Computed values

| Crystal | Space group | Functional | Result |
|---|---|---|---|
| ZnGeO2 | Cmc21 | rev-vdW-DF2 | conventional cell volume 190.5 Å³; number of formula units Z 4 |
| silver gold chloride (AgAuCl4) | No. 15 | HSE06+D3(BJ) | unit cell volume (Z = 4) 577.3 Å³ |
| BeBS2 | I-42m | r2SCAN+rVV10 | cell volume 267.5 Å³; number of atoms in the cell 16 |
| manganese titanium telluride (MnTiTe2) | No. 123 | r2SCAN+rVV10 | unit-cell volume 211.8 Å³; number of atoms in the cell 8 |
| strontium lead selenide (SrPbSe2) | No. 123 | r2SCAN+rVV10 | unit cell volume 118.7 Å³; number of formula units Z 1 |
| MgZrMo3O12 | Pna21 | r2SCAN meta-GGA | unit cell volume 1217 Å³; number of formula units Z 4 |
| monoclinic SnCu2S3 | - | MACE-MPA-0 (machine-learned potential) | cell volume V 488.6 Å³; number of atoms in the cell 24 |
| TiNi austenite | - | DFT (PBEsol) | unit-cell volume (2 atoms) 26.19 Å³ |